r²SCAN predicts that Ga13In3 in Pmm2, no. 25 has a shortest Ga–Ga bond length of 2.65 angstrom and a minimum indium–gallium bond distance d_min of 2.89 angstrom.